* WMoC2 (P-6): r²SCAN+SOC volume 11.1 Å³ per atom
* Ni2RhCu (P4/mmm): r²SCAN volume 11.7 Å³ per atom
* In5GaAs6 (C222): PET-MAD-S 1.6 (machine-learned potential) volume 27.4 Å³ per atom
* Ti3N2 (No. 12), no spin: r²SCAN volume 11.2 Å³ per atom
* Hf2AuAl3 (No. 166): r²SCAN volume 17.2 Å³ per atom
* Sr7MgSi4 (P-43m): PET-OMat-S (machine-learned potential) volume 35.1 Å³ per atom
* Ca7ScF16 (No. 225): r²SCAN volume 13.2 Å³ per atom
* Sr6MgRu2O12 (No. 12): r²SCAN volume 13.8 Å³ per atom
* HfTiGe (No. 189): r²SCAN volume 17.6 Å³ per atom
* InAl3P3As (P3m1): r²SCAN+D3(BJ) volume 22.1 Å³ per atom
* Zr2TiSnS6Se2 (No. 8): BEEF-vdW volume 25.2 Å³ per atom
* Rb4SeS (No. 166): r²SCAN+rVV10 volume 40.2 Å³ per atom